First-principles data

formula  symmetry  functional  Y-projected mean phonon frequency [cm-1]  In-projected mean phonon frequency [cm-1]  O-projected mean phonon frequency [cm-1]
In5O12Y3  Ia-3d  r2SCAN meta-GGA  157  175  409